{"compound": "antiperovskite Fe3PdN", "method": "MS-PBEl", "conventional cell volume (5 atoms) [Å³]": 56.74}
{"compound": "sodalite-type Ca4Al6O13", "method": "r2SCAN", "conventional cell volume (46 atoms) [Å³]": 679.4, "volume per atom [Å³]": 14.77}
{"compound": "YSc3In4", "space_group": "I4/mmm", "method": "PBEsol", "conventional cell volume (Z = 2) [Å³]": 361.2}
{"compound": "Na2AgGdBr6", "space_group": "R-3", "method": "r²SCAN+rVV10", "conventional cell volume (hexagonal axes) [Å³]": 877.5, "number of formula units Z": 3}
{"compound": "LiLaMg2", "space_group": "Cmcm", "method": "r2SCAN", "conventional cell volume [Å³]": 414.4, "number of formula units Z": 4}
{"compound": "CaTl2Se2O8", "space_group": "R-3m", "method": "HSE06", "conventional cell volume (hexagonal axes, 39 atoms) [Å³]": 653.5}
{"compound": "Cu2OF2", "space_group": "C2/c", "method": "r²SCAN+rVV10", "conventional cell volume [Å³]": 218.6, "number of formula units Z": 4, "volume per atom [Å³]": 10.93}
{"compound": "PmSmO2Cl2", "space_group": "P4mm", "method": "r2SCAN", "conventional cell volume (6 atoms) [Å³]": 108.2, "volume per atom [Å³]": 18.03}
{"compound": "CdZn2S2Te", "space_group": "P3m1", "method": "LDA", "conventional cell volume [Å³]": 140.5, "number of formula units Z": 1, "volume per atom [Å³]": 23.42}
{"compound": "HfZrO4", "space_group": "Pc", "method": "PBEsol", "conventional cell volume (12 atoms) [Å³]": 138.3, "volume per atom [Å³]": 11.52}
{"compound": "Ca5VP4", "space_group": "P3m1", "method": "r2SCAN", "conventional cell volume (Z = 2) [Å³]": 539.8}
{"compound": "MgRhSn", "space_group": "Pnma", "method": "PBEsol", "conventional cell volume (Z = 4) [Å³]": 239.6}
{"compound": "Ag2CuS2", "space_group": "P2_1/c", "method": "PET-OMat-S (machine-learned potential)", "conventional cell volume (10 atoms) [Å³]": 183.7}
{"compound": "zinc blende MgS", "method": "PBEsol", "conventional cell volume (Z = 4) [Å³]": 180.2}
{"compound": "Zr2In3", "space_group": "P4/m", "method": "r2SCAN", "conventional cell volume [Å³]": 221.6, "number of atoms in the cell": 10}
{"compound": "KYGa2I6", "space_group": "R3", "method": "r²SCAN+rVV10", "conventional cell volume (hexagonal axes) [Å³]": 1242, "number of atoms in the cell": 30}
{"compound": "purple plague (AuAl2)", "method": "PBEsol", "conventional cell volume [Å³]": 216.1, "number of formula units Z": 4}
{"compound": "CuWMoO7", "space_group": "P-1", "method": "r2SCAN", "conventional cell volume [Å³]": 524.8, "number of formula units Z": 4}
{"compound": "CaHfO3", "space_group": "R-3", "method": "optB86b-vdW", "conventional cell volume (hexagonal axes, 30 atoms) [Å³]": 402.4}
{"compound": "K2Te2", "space_group": "Pbam", "method": "r²SCAN+rVV10", "conventional cell volume (8 atoms) [Å³]": 277.4, "volume per atom [Å³]": 34.68}
{"compound": "Ru2CoPt4Ti", "space_group": "P4/mmm", "method": "r2SCAN", "remark": "not the ground state", "conventional cell volume (Z = 1) [Å³]": 114.8, "volume per atom [Å³]": 14.35}
{"compound": "Mg2GeSn3O6", "space_group": "Cm", "method": "PBEsol", "conventional cell volume [Å³]": 411.1, "number of atoms in the cell": 24}
{"compound": "rock salt CaO", "space_group": "Fm-3m", "method": "r²SCAN+D4", "conventional cell volume [Å³]": 109.5, "number of formula units Z": 4}
{"compound": "TiNb2Te6", "space_group": "C2/m", "method": "vdW-DF3-opt2", "conventional cell volume [Å³]": 469.8, "number of atoms in the cell": 18, "volume per atom [Å³]": 26.10}
{"compound": "fluorite-type SrCl2", "space_group": "Fm-3m", "method": "MS2", "conventional cell volume (12 atoms) [Å³]": 340.0, "volume per atom [Å³]": 28.33}
{"compound": "Pt5TlAs", "space_group": "P4/mmm", "method": "r2SCAN", "conventional cell volume (7 atoms) [Å³]": 117.2, "volume per atom [Å³]": 16.75}
{"compound": "Li2CaLa3Co3Cu3", "space_group": "C2", "method": "PBEsol", "conventional cell volume (Z = 2) [Å³]": 466.7, "volume per atom [Å³]": 19.45}
{"compound": "CaBO3", "space_group": "P1", "method": "PBEsol", "conventional cell volume (10 atoms) [Å³]": 117.8}
{"compound": "TlAgSe2", "space_group": "P-31m", "method": "r2SCAN", "conventional cell volume [Å³]": 678.5, "number of atoms in the cell": 24}
{"compound": "Ti5N2", "space_group": "C2/c", "method": "r2SCAN", "conventional cell volume (Z = 4) [Å³]": 367.4}
{"compound": "Zn2HfO4", "space_group": "Fd-3m", "method": "SevenNet-0+D3(BJ) (machine-learned potential)", "conventional cell volume [Å³]": 660.8, "number of formula units Z": 8}
{"compound": "ZrMoMgC", "space_group": "P6_3mc", "method": "r2SCAN", "conventional cell volume [Å³]": 132.1, "number of atoms in the cell": 8}